DFT results

With Boltzmann equation in PET-OMat, on a structure that the potential relaxed and DFT didn't, we obtain for FeAlF5 (space group C2/c, #15) (temperature: 300) a mean lattice thermal conductivity at 300 K by the Boltzmann equation in a learned potential of 3.66 W/(m K), a lattice thermal conductivity in its best direction at 300 K by the Boltzmann equation in a learned potential of 4.92 W/(m K), a lattice thermal conductivity in its worst direction at 300 K by the Boltzmann equation in a learned potential of 2.42 W/(m K), a ratio of the best direction's lattice thermal conductivity to the worst's at 300 K by the Boltzmann equation in a learned potential of 2.04, a mean lattice thermal conductivity with one isotope of each element at 300 K by the Boltzmann equation in a learned potential of 3.66 W/(m K) and a mean width of the phonons, as a share of their frequency, at 300 K by the Boltzmann equation in a learned potential of 4.78 %.

Calculations on Ba2AsI (space group R-3m, #166) with r2SCAN+rVV10 yield an electron density of states mass of 1.1 m_e, an effective density of conduction states at 300 K of 2.8e+19 per cm³, a distance to the next conduction band of 1.83 eV, a hole mass of 3.9 m_e, a hole density of states mass of 8.4 m_e and an effective density of valence states at 300 K of 6.1e+20 per cm³.

Calculations on Hf2AuN (space group Cmcm) with DFT (r2SCAN) yield a states at the Fermi level per eV per atom of its element (Hf 5d) of 0.36, a states at the Fermi level per eV per atom of its element (Au 5d) of 0.049 and a states at the Fermi level per eV per atom of its element (N 2p) of 0.046.

Calculations on Ge2S3 (space group Pnma, #62) with r2SCAN and r2SCAN+rVV10 yield a static permittivity of 16.3.

With r2SCAN+rVV10 shifted to the HSE06 gap, we obtain for Bi4As2S3 (space group P-3m1, #164) a refractive index at long wavelengths of 5.23, an electronic permittivity of 27.4, a refractive index at 589 nm of 7.57, a birefringence at long wavelengths of 0.502, a birefringence at 589 nm of 0.326 and an onset of direct absorption at 1 per μm of 1.17 eV.

Calculations on a (100)-oriented TmOsB4 surface (space group Pbam, #55) (B-terminated, with B beneath) with DFT (r2SCAN) yield a tensile surface stress averaged over directions of 0.1 N/m.

Calculations on Ti2PtSe6 (space group C2/m, #12) with rVV10 yield a density of states within about 0.2 eV of the Fermi level of 0.210 states/eV per atom.

Calculations on CsRbGeSe2S (space group C2/m, #12) with r2SCAN+rVV10 yield an energy above hull of 1 meV/atom, a cohesive energy of 3.44 eV/atom and a density of 3.90 g/cm³.

With HSE06 + SOC, we obtain for electrons in Sr4Ta2O9 (space group P63/m) a Seebeck coefficient at 900 K (doping 1e+18 per cm³) of -644 μV/K, a Seebeck coefficient at 900 K (doping 1e+19 per cm³) of -447 μV/K, a Seebeck coefficient at 900 K (doping 1e+20 per cm³) of -256 μV/K and a Seebeck coefficient at 900 K (doping 1e+21 per cm³) of -100 μV/K.

Calculations on Sr on Ag's site in AgMg2AlSe4 (space group I-42m) with r2SCAN+rVV10 with HSE06 band edges yield a transition level above valence band (+1/0) of 2.86 eV and a transition level below conduction band (+1/0) of 0.05 eV.

Calculations on K3Na2PuO6 (space group C2/m, #12) with DFT (r2SCAN) yield a hole mass (at 2° from [101]) of 4.7 m_e, a hole mass (along b) of 5.7 m_e and a hole mass (at 5° from [10−1]) of 12 m_e.

Calculations on Ge incorporated on the B sublattice in LiSrBO3 (space group P21/c, #14) (substitution level 1/4) with DD-PBE0 (remark: doubtful) yield a calculated widest gap near the Fermi level of 3.775 eV. Experiment gives LiSrBO3 (P21/c) an optical gap of 5.81 eV (powder, Gd-doped phosphor study, sol-gel, diffuse reflectance).

Calculations on PbBiF7 (space group P21) with r2SCAN shifted to the HSE06 gap yield a refractive index at long wavelengths of 1.71, an electronic permittivity of 2.91, a refractive index at 589 nm of 1.76, a birefringence at long wavelengths of 0.031, a birefringence at 589 nm of 0.040 and a Abbe number of 17.

With DFT (r2SCAN), we obtain for SrGe2 (strontium digermanide) (space group P-3m1, #164) a phonon energy below which half of the resistivity at 77 K lies of 11 meV.

Calculations on La2ScAu2 (space group P4/mbm, #127) with DFT (r2SCAN) yield an elastic constant (C11) of 76.6 GPa, an elastic constant (C12) of 66.2 GPa, an elastic constant (C13) of 59.0 GPa, an elastic constant (C33) of 95.1 GPa, an elastic constant (C44) of 23.0 GPa and an elastic constant (C66) of 20.7 GPa.

Calculations on ordered Cu2Cd0.5Zn0.5SnS4 (space group P-42m, #111) with r2SCAN + SOC (remark: The undoped crystal's own electrons and holes change the coefficient by 10 μV/K or more up to 10¹⁹ per cm³ at 600 K and up to 10²⁰ at 900 K, and the second set's often at heavier doping and lower temperature too. Those values, of which some even have their sign reversed, hang on the gap, and on giving electrons and holes the same relaxation time. r2SCAN usually makes a gap too narrow. HSE06 gives these bands a gap of 1.13 eV) yield a undoped conductivity over relaxation time (a, 300 K) of 0.0050 ×10¹⁸ per Ω m s, a undoped conductivity over relaxation time (a, 600 K) of 0.25 ×10¹⁸ per Ω m s, a undoped conductivity over relaxation time (a, 900 K) of 1.1 ×10¹⁸ per Ω m s, a undoped conductivity over relaxation time (c, 300 K) of 0.0054 ×10¹⁸ per Ω m s, a undoped conductivity over relaxation time (c, 600 K) of 0.27 ×10¹⁸ per Ω m s and a undoped conductivity over relaxation time (c, 900 K) of 1.1 ×10¹⁸ per Ω m s.